According to DFT-r2SCAN, LaRh2Cu2B (No. 35) has a bare plasma frequency ω_pl of 3.75 eV, an RMS Fermi velocity of 4.48 ×10⁵ m/s, a bulk resistivity × electron mean free path of 16.9 ×10⁻¹⁶ Ω m², a plasma frequency along the direction where it is lowest of 2.44 eV, a largest intraband plasma frequency of 5.30 eV and an electrical resistivity times electron mean free path (ρ·λ) for transport along the best axis of 9.59 ×10⁻¹⁶ Ω m². According to a learned potential, harmonic, on a structure that the potential relaxed and DFT didn't, V3Ru5CuGe (R3m) (element: Ge) has a lowest zone-center optical phonon frequency (MLIP, imaginary shown as negative) of 116 cm^-1, an ω_max(Γ) (MLIP, no LO-TO splitting) of 283 cm^-1, a lowest cell-doubling zone-boundary phonon frequency (MLIP, imaginary modes shown as negative) of 59 cm^-1, a most negative phonon frequency (MLIP, 0 if no imaginary modes) of 0 cm^-1, an upper limit of the phonon spectrum predicted by an ML potential of 324 cm^-1 and a mean phonon frequency ⟨ω⟩ (MLIP) of 202 cm^-1. At the r2SCAN+rVV10 level, 121Sb Mössbauer spectroscopy of Y6MnSb2 (No. 189) shows an isomer shift (IS) at the Sb site relative to InSb of 1.78 mm/s and an asymmetry parameter η of the Sb EFG tensor of 0.00. At the DFT-r2SCAN level, AlAsO4 (No. 109) shows a ΔE vs. competing phases of 22 meV/atom. At the PET-OMat-S (machine-learned potential) level, MgGe2S2Se (No. 71) shows a lowest ω_opt(Γ) (< 0 if imaginary) of -126.2 cm^-1. At the DFT-r2SCAN level, Hf6Ru7Ga16 (Fm-3m) shows an electron occupation of the 5d subshell per hafnium atom of 3.1, a centre of gravity of the occupied Hf 5d states with respect to the Fermi energy of -2.59 eV, an electron occupation of the 4d subshell per ruthenium atom of 7.5, a centre of gravity of the occupied Ru 4d states with respect to the Fermi energy of -2.50 eV, an electron occupation of the 4s subshell per gallium atom of 1.0 and a centre of gravity of the occupied Ga 4s states with respect to the Fermi energy of -7.45 eV. According to DFT-r2SCAN, the (001) surface of Al2Ge2O7 (P21/c) (ending in half a plane of O over O) has a computed E_g(surface) of 3.34 eV. According to r2SCAN+rVV10, AuTaTe5 (No. 63) has a gold 5d density of states at the Fermi energy per eV per gold atom of 0.11, a tantalum 5d density of states at the Fermi energy per eV per tantalum atom of 0.18, a tellurium 5s density of states at the Fermi energy per eV per tellurium atom of 0.009 and a tellurium 5p density of states at the Fermi energy per eV per tellurium atom of 0.32. At the DFT-r2SCAN level, NdRu2Ge2 (No. 139) shows a bulk resistivity times mean free path along the axis where the product is largest of 20.5 ×10⁻¹⁶ Ω m². At the DFT-r2SCAN level, CeNi4B (No. 191) shows a V_zz at the B nucleus of -0.48 ×10²¹ V/m², an asymmetry parameter η of the B EFG tensor of 0.00, a size of the B NMR quadrupolar coupling C_Q of 0.468 MHz and a frequency of the uppermost B NQR line of 0.234 MHz. At the r2SCAN+rVV10 level, a neutral arsenic vacancy (V(As)) in luzonite-type In0.75Ga0.25As (No. 215) (arsenic-rich environment) shows a formation energy E_f of 2.45 eV. According to DFT-r2SCAN, PtAg6Au5 (No. 71) has an avg. Bader vol. (Pt) of 18.8 Å^3, an avg. Bader vol. (Ag) of 15.5 Å^3 and an avg. Bader vol. (Au) of 18.7 Å^3. At the DFT-PBEsol level, Sc3RhIn3Si2 (P-62m) shows a computed VBM–CBM gap of 0.00 eV. At the DFT-r2SCAN level, Tl2WO6 (No. 150) (element: O, face: (1 0 1)) shows a surface oxygen vacancy formation energy of -0.85 eV. According to r2SCAN+D3(BJ), ordered SbSeI0.75Cl0.25 (No. 8) has a lowest ω_opt(Γ) (< 0 if imaginary) of 18.62 cm^-1. At the DFT-r2SCAN level, TaFe2B4 (No. 71) shows a compression modulus of 252 GPa.